Calculations on Hf5TiRh8In2 (space group P2/m, monoclinic) ((100) plane strained biaxially by -2.4%) with PBEsol yield a density of states within about 0.4 eV of the Fermi energy of 0.692 states/eV per atom, an E(ε) − E(0) of 15.39 meV atom⁻¹ and an average in-plane stress (tensile positive) of -5.448 GPa. With r2SCAN, we obtain for Zn2Pb2SbPAs2 (space group P1, triclinic) a density of states within about 0.4 eV of the Fermi energy of 0.109 states/eV per atom. With PBEsol, we obtain for a substitutional vanadium impurity at the titanium site (site 3 of 3) in Cr2Ti3CN4 (space group R3m, rhombohedral) (on 1 of 12 sublattice sites) a density of states within about 0.4 eV of the Fermi energy of 0.536 states/eV per atom, a spin polarisation in the vicinity of the Fermi level of 24.18 %, a net spin magnetic moment per cell of 15.04 μ_B and a largest atomic spin magnetic moment of 2.056 μ_B. Calculations on a neutral Pd-on-Fe antisite in WFePd6 (space group P4/mmm) (32-atom cell) with r2SCAN yield a density of states within about 0.4 eV of the Fermi energy of 0.589 states/eV per atom, a spin polarisation in the vicinity of the Fermi level of -18.09 %, a net spin magnetic moment per cell of 13.85 μ_B and a largest atomic spin magnetic moment of 3.630 μ_B. Calculations on Hf2AlO5 (space group Cmcm, orthorhombic) (same cell size and shape as Ti2AlO5) with r2SCAN yield a density of states within about 0.4 eV of the Fermi energy of 0.125 states/eV per atom. Calculations on LuLa3O (space group Pm-3m, cubic) with r2SCAN yield a density of states within about 0.4 eV of the Fermi energy of 0.874 states/eV per atom, a Hill-averaged shear modulus G_H of 30.41 GPa, a Young's modulus (Voigt–Reuss–Hill average) of 77.08 GPa, an elastic stiffness constant C11 of 85.21 GPa, an elastic stiffness constant C12 of 40.98 GPa and an elastic stiffness constant C13 of 40.23 GPa. With HSE06, we obtain for Hf3RhCo4Ir4 (space group P2/m) (on the lattice of Ti3RhCo4Ir4) (remark: doubtful: the cells may be in different spin or electronic states, so their differences needn't come from the stated change) a density of states within about 0.4 eV of the Fermi energy of 0.483 states/eV per atom. With r2SCAN, we obtain for a neutral Zr-on-Mg antisite in MgZr3N (space group Pmmm) (30-atom cell) a density of states within about 0.4 eV of the Fermi energy of 0.666 states/eV per atom. With OFR2, we obtain for the neutral point defect N_i in RuPtO4 (space group P2_1/c, monoclinic) (24 atoms per supercell) a density of states within about 0.4 eV of the Fermi energy of 0.443 states/eV per atom. Calculations on ZrMoSe3Te (space group P3m1, trigonal) with SCAN+rVV10 yield a density of states within about 0.4 eV of the Fermi energy of 0.375 states/eV per atom. Calculations on HfScGe2Sb2 (space group Imma, orthorhombic) with SCAN yield a density of states within about 0.4 eV of the Fermi energy of 0.423 states/eV per atom. Calculations on FeCoPd4Ni5 (space group Cm, monoclinic) ((001) plane strained biaxially by -3%) with PBEsol yield a density of states within about 0.4 eV of the Fermi energy of 1.122 states/eV per atom, a spin polarisation in the vicinity of the Fermi level of -52.94 %, a largest atomic spin magnetic moment of 2.874 μ_B, an E(ε) − E(0) of 22.34 meV atom⁻¹ and an average in-plane stress (tensile positive) of -9.922 GPa. Calculations on a neutral Pt-on-Sn antisite in ScRuPtSn (space group I-4m2) (32-atom cell) with PBEsol yield a density of states within about 0.4 eV of the Fermi energy of 0.411 states/eV per atom. With HSE06, we obtain for a neutral Te vacancy (site 4 of 4) in ZrPtSe2Te2 (space group P3m1) (36-atom cell) (remark: doubtful) a density of states within about 0.4 eV of the Fermi energy of 0.235 states/eV per atom. Calculations on LuSc5N6 (space group P-3m1) with WC yield a density of states within about 0.4 eV of the Fermi energy of 0.043 states/eV per atom. With LDA, we obtain for aluminium monotelluride (AlTe) (space group C2/m, monoclinic) a density of states within about 0.4 eV of the Fermi energy of 0.407 states/eV per atom. Calculations on the point defect S_P in Y2Pd6P3 (space group P31m, trigonal) (on 1 of 9 sublattice sites) with r2SCAN-L yield a density of states within about 0.4 eV of the Fermi energy of 0.454 states/eV per atom. With PBEsol, we obtain for the neutral point defect V_Si (site 3 of 5) in Si4C (space group Imm2, orthorhombic) (30 atoms per supercell) a density of states within about 0.4 eV of the Fermi energy of 0.110 states/eV per atom. Calculations on the point defect F_O (4-fold site) in IrNi2AgO6 (space group R3, rhombohedral) (on 1 of 24 sublattice sites) with r2SCAN (remark: doubtful) yield a density of states within about 0.4 eV of the Fermi energy of 0.462 states/eV per atom, a spin polarisation in the vicinity of the Fermi level of 11.65 %, a net spin magnetic moment per cell of 8.546 μ_B and a largest atomic spin magnetic moment of 1.548 μ_B. With HSE12, we obtain for the neutral point defect V_Cu in BaCu (space group R-3m, rhombohedral) (28 atoms per supercell) (remark: doubtful: the average over energy may be far from the value at the Fermi level itself, and can even change the other way) a density of states within about 0.4 eV of the Fermi energy of 0.606 states/eV per atom. With HSE06, we obtain for the neutral point defect Zn_In in Ti4ZnInN2 (space group P-6m2, hexagonal) (32 atoms per supercell) a density of states within about 0.4 eV of the Fermi energy of 0.332 states/eV per atom. With PBEsol, we obtain for FeCu3 (space group Cmcm, orthorhombic) a density of states within about 0.4 eV of the Fermi energy of 0.891 states/eV per atom and a largest atomic spin magnetic moment of 2.710 μ_B. With PBEsol, we obtain for NbWMo4 (space group P-1) a density of states within about 0.4 eV of the Fermi energy of 0.528 states/eV per atom. Calculations on HfTi4NbN6 (space group P4/mmm, tetragonal) with HISS yield a density of states within about 0.4 eV of the Fermi energy of 0.329 states/eV per atom. With r2SCAN, we obtain for Mg2Ag3Hg (space group P-3m1, trigonal) a density of states within about 0.4 eV of the Fermi energy of 0.251 states/eV per atom. With r2SCAN, we obtain for HfZr2B6 (space group P-31m, trigonal) a density of states within about 0.4 eV of the Fermi energy of 0.094 states/eV per atom. Calculations on HfFe2B2 (space group I4/mmm, tetragonal) ((001) plane strained biaxially by +1.5%) with PBEsol yield a density of states within about 0.4 eV of the Fermi energy of 0.651 states/eV per atom, a largest atomic spin magnetic moment of 1.317 μ_B, a magnetocrystalline anisotropy energy (positive for an easy axis) of 0.070 meV atom⁻¹, a magnetocrystalline anisotropy energy per unit volume (positive values favor an easy axis) of 1.085 MJ/m³, a local orbital moment on the most magnetic species of 0.034 μ_B and an average in-plane stress (tensile positive) of 7.352 GPa. With HSE06, we obtain for Au7AgIn6Sn2 (space group Pmm2, orthorhombic) a density of states within about 0.4 eV of the Fermi energy of 0.289 states/eV per atom. With r2SCAN+SOC, we obtain for the point defect In_Ag (site 2 of 3) in Pd3Ag5 (space group Cmmm, orthorhombic) (on 1 of 20 sublattice sites) a density of states within about 0.4 eV of the Fermi energy of 0.319 states/eV per atom. Calculations on Zr2CoSi3 (space group P63/mmc) with LDA yield a density of states within about 0.4 eV of the Fermi energy of 0.513 states/eV per atom. Calculations on CuInO3 (space group R3m) with HSEsol yield a density of states within about 0.4 eV of the Fermi energy of 0.079 states/eV per atom. Calculations on the neutral point defect V_In in ZrCu9In2 (space group R-3m, rhombohedral) (36 atoms per supercell) with WC yield a density of states within about 0.4 eV of the Fermi energy of 0.455 states/eV per atom.